First-principles data

r2SCAN gives iron hopping between interstitial positions in silica (SiO2) (α-quartz, singly positive, unpaired electrons: 3) (remark: this method missed its lab check) a [0 0 1] migration barrier of 0.17 eV.
r2SCAN gives Ag3TaS4 [P-43n] a density ρ of 5.88 g/cm3, an energy above the lowest-energy combination of other phases of 85 meV atom⁻¹ and a cohesive energy of 4.04 eV/atom.
r2SCAN predicts that K2GeSi6O15 [#9] has a calculated energy gap of 5.36 eV.
r2SCAN gives CaBe(CO3)2 [Pc] a total magnetic moment per atom of 0.00 Bohr magnetons per atom.
r2SCAN shifted to the HSE06 gap+SOC gives bismuth oxysulfide (Bi2O2S) [#15] a calculated excess of the optical onset over the energy gap of 0.08 eV, an energy at which direct absorption first reaches 10 per micrometre of 2.19 eV, a linear absorption coefficient (direct transitions, 589 nm) of 7.8 per μm and an ideal solar cell efficiency η (thickness L = 0.5 μm, direct absorption) of 23.1 %.
HISS gives TaMoSiC3 [#156] a calculated energy gap of 0.00 eV.
r2SCAN predicts that a (131)-oriented surface of Fe5Co [#65] has a specific surface energy of 2.60 J/m^2.
r2SCAN with HSE06 band edges gives a sulfur vacancy defect (VS) in BiCdS2Br [#12] (site 4i at 0.36 0 0.95) (remark: further charges may be stable) a 0–0 transition energy for hole capture starting from charge state 0 of 1.54 eV, a Franck-Condon shift dFC for capture of a hole by a center of charge 0 of 0.72 eV, a mean energy of the phonons coupled to hole capture by a centre of charge 0 of 15 meV, a lower bound on the electron–phonon coupling strength (Huang–Rhys S) for hole capture at defect charge 0 of 49.3, a ΔEb (classical, nonradiative hole capture, q = 0) of 0.24 eV and a photoluminescence peak energy for radiative recombination of a valence-band hole with the defect in charge state 0 of 0.83 eV.
r2SCAN+U+rVV10 gives MgMnSnCl6 [#163] a V/N of 24.5 Å3/atom.
r2SCAN predicts that LaIrP [#109] has a La 5d contribution to N(EF) in states per eV per La atom of 0.43, a La 4f contribution to N(EF) in states per eV per La atom of 0.074, an Ir 5d contribution to N(EF) in states per eV per Ir atom of 0.56 and a P 3p contribution to N(EF) in states per eV per P atom of 0.38.
PBEsol predicts that Zn2GeSiAs4 [#121] has a formation enthalpy of -0.12 eV/atom.
PBEsol gives Cu12Ni2SiTe12 [#1] a formation enthalpy of 0.01 eV/atom.
PET-OMat-S (machine-learned potential) gives elpasolite Cs2NaYbCl6 (-2.4% biaxial strain in the (001) plane) a V/N of 30.7 Å3/atom.
r2SCAN gives HfGaAl [#74] a second-order elastic constant C11 of 260 GPa, a second-order elastic constant C12 of 71.3 GPa, a second-order elastic constant C13 of 57.1 GPa, a second-order elastic constant C22 of 254 GPa, a second-order elastic constant C23 of 59.1 GPa and a second-order elastic constant C33 of 267 GPa.
r2SCAN+U gives ZnIn2CrF6 [#139] a μ0M of 0.32 T.
HSE06 gives TlVSbCl6 [#149] a calculated energy gap of 3.00 eV.